Computed values

Crystal  Space group  System  Method  Remark  Result
Au$_3$Nd$_{10}$As$_8$O$_{10}$  No. 87  (213) facet, As-terminated, with 5 O beneath  r2SCAN  -  vacuum work function 3.39 eV
La2SF4  R-3m  -  r2SCAN  -  ω$_{max}$ 430 cm-1; highest LO phonon frequency at Γ 429 cm-1; first moment of the normalized phonon density of states 220 cm-1; Debye temp. (from avg. phonon frequency) 422 K; largest phonon DOS gap 12 cm-1; energy of zero-point lattice vibrations 40.9 meV per atom
MoCa$_2$SrO$_6$  No. 14  -  r2SCAN  -  E$_{hull}$ 84 meV per atom; atomization energy per atom 5.73 eV/atom; ρ 4.38 g/cc
Zn$_2$CdMgTe$_4$  No. 82  -  DD-RSH-CAM with spin-orbit coupling  -  computed energy by which the lowest direct gap exceeds the band gap with the DD-RSH-CAM functional 0.00 eV
Cu$_3$SbS$_4$  No. 215  -2.4% uniaxial strain along [111]  PBEsol  -  lowest Γ-point phonon frequency excluding acoustic modes (imaginary reported as negative) 68.17 cm-1
BiNb3O9  P21/m  -  r²SCAN shifted to the HSE06 gap  -  n$_∞$ 2.41; ε$_{inf}$ 5.82; index of refraction at 589 nm 2.53; long-wavelength birefringence 0.116; birefringence value (Δn) at λ = 589 nm 0.145; V$_d$ 16
InZrS2  P3m1  -  r²SCAN+rVV10  -  layer thickness between outermost atomic planes 5.74 Å; layer strain upon isolation from the bulk 0.5 %; layer-to-layer distance in the crystal 8.64 Å; distance of closest approach between atoms of different layers 3.44 Å
InNi$_2$Ba  No. 166  -  r2SCAN  -  5p-projected electron count per Ba site in the occupied bands 6.0; E$_F$-referenced center of mass of the occupied Ba 5p partial DOS -13.90 eV; 3d-projected electron count per Ni site in the occupied bands 9.0; E$_F$-referenced center of mass of the occupied Ni 3d partial DOS -1.51 eV; 5s-projected electron count per In site in the occupied bands 1.4; E$_F$-referenced center of mass of the occupied In 5s partial DOS -6.14 eV
Ge/In$_{0.5625}$Ga$_{0.4375}$P$_{0.875}$Sb$_{0.125}$ heterojunction, (110) orientation, at the in-plane lattice constant of GaAs  -  -  HSE06 + spin-orbit coupling  -  VBO (Ge relative to In$_{0.5625}$Ga$_{0.4375}$P$_{0.875}$Sb$_{0.125}$) 0.548 eV; computed E$_g$(Ge) 0.711 eV; computed E$_g$(In$_{0.5625}$Ga$_{0.4375}$P$_{0.875}$Sb$_{0.125}$) 1.400 eV
SrBaO$_4$  No. 38  -  PBEsol  doubtful: the cell and its end members may not have kept one structure  mixing enthalpy with respect to Cmcm SrO$_2$ and Cmcm BaO$_2$ 27.92 meV per atom
ZnTmCsSe$_3$  No. 63  Al-on-Zn substitution (Al$_{Zn}$)  r²SCAN+rVV10 with HSE06 band edges  further charges may be stable; 4f levels left out  (-1/+1) thermodynamic transition level above the valence band edge 2.80 eV; (-1/+1) thermodynamic transition level below the conduction band edge 0.26 eV
ZnCo$_3$  No. 123  -  SCAN+rVV10  -  cell volume per atom 11.2 Å³ per atom
IrCo7  Fm-3m  -  PET-OMat-S (machine-learned potential)  -  G$_H$ 95.71 GPa; Hill-averaged Young's modulus 241.5 GPa; C$_{11}$ 241.5 GPa; C$_{12}$ 132.8 GPa; C$_{44}$ 139.7 GPa; Poisson's ratio (Voigt–Reuss–Hill average) 0.262
LaMgNO  No. 29  -  SevenNet-0 (machine-learned potential)  without LO-TO splitting  ω$_{max}$(Γ) 548 cm-1
Ga$_2$AuSe$_4$  No. 111  -  r²SCAN+rVV10  -  mean Bader basin volume V$_{Bader}$ of Au 25.9 Å³; mean Bader basin volume V$_{Bader}$ of Ga 14.4 Å³; mean Bader basin volume V$_{Bader}$ of Se 29.2 Å³
Pt$_3$PdBa$_2$Sb$_4$  No. 115  -  r2SCAN  -  bulk resistivity times mean free path along the axis where the product is largest 51.2 ×10⁻¹⁶ Ω m²
Ti6RuPd  Pm-3  -  HSE06  without LO-TO splitting  ω$_{max}$(Γ) 312 cm-1
NaCrSe$_2$O$_8$  No. 12  -  r2SCAN  -  mean Bader basin volume V$_{Bader}$ of Na 9.0 Å³; mean Bader basin volume V$_{Bader}$ of Cr 7.7 Å³; mean Bader basin volume V$_{Bader}$ of Se 8.3 Å³; mean Bader basin volume V$_{Bader}$ of O 15.3 Å³
HfBaTe$_2$  No. 148  -  r2SCAN  -  cell volume per atom 36.8 Å³ per atom
In$_2$CuAsTe$_2$  No. 119  -  TASK  -  computed smallest vertical gap minus fundamental gap at the TASK level 0.00 eV
Al$_5$Pd$_2$TiHf$_2$  No. 127  -  r2SCAN  -  5d-projected local density of states at the Fermi level per eV per hafnium atom 0.75; 3d-projected local density of states at the Fermi level per eV per titanium atom 1.06; 4d-projected local density of states at the Fermi level per eV per palladium atom 0.20; 3p-projected local density of states at the Fermi level per eV per aluminum atom 0.20
InYO$_2$  No. 160  -  HSE06  -  valence band complexity factor N$_v$*K* from HSE06 9.5; hole mass m$_h$ along the lowest-mass direction with the HSE06 hybrid functional 0.48 m_0; smallest HSE06-calculated vertical energy distance from the hole band to the next band near the VB edge 2.54 eV; assured valence-band Fermi surface complexity factor N$_v$*K* from HSE06 9.5; assured m*$_{DOS}$,h (HSE06) 3.19 m_0
YSb$_2$  No. 62  -  r²SCAN+rVV10  -  DOS at E$_F$ with SOC 0.53 per eV per atom
MoSc$_6$Sb$_2$  No. 189  -  r2SCAN  -  computed electronic band gap 0.00 eV
rutile nickel fluoride  -  -  PBEsol+U  -  highest infrared-active longitudinal optical mode frequency 539 cm-1
Zn$_4$Te$_3$Se  No. 160  -  r2SCAN  -  cell volume per atom 27.1 Å³ per atom
Sm2ThS5  Pnma  -  r2SCAN  -  rms atomic displacement of samarium per Cartesian direction at 298 K 0.087 Å; rms atomic displacement of thorium per Cartesian direction at 298 K 0.075 Å; rms atomic displacement of sulfur per Cartesian direction at 298 K 0.089 Å
PrPO4  P21/c  -  HSE06  4f levels left out  computed electronic band gap 7.44 eV
VSnTlBr$_6$  No. 149  -  HSE06  -  computed electronic band gap 0.91 eV
Rh3Ir2Pt3  Immm  -  r2SCAN  -  intensity reflection coefficient at 450 nm 76 %; intensity reflection coefficient at 550 nm 78 %; intensity reflection coefficient at 633 nm 80 %; intensity reflection coefficient at 650 nm 80 %
CoMgSi  No. 62  -  r2SCAN  -  CIE L* 76; CIELAB red-green coordinate a* -1; b* coordinate in CIELAB colour space -1; C*$_{ab}$ 1
Ir$_3$Hf$_2$Si  No. 166  -  r2SCAN  metallic, and in good metals electrons carry most of the heat  Pugh's ratio B/G 2.14; P-wave velocity V$_P$ 4.95 km s⁻¹; shear-wave speed c$_s$ 2.66 km s⁻¹; v$_m$ 2.97 km s⁻¹; T$_D$ 351 K; minimum lattice contribution to the thermal conductivity 0.90 W m⁻¹ K⁻¹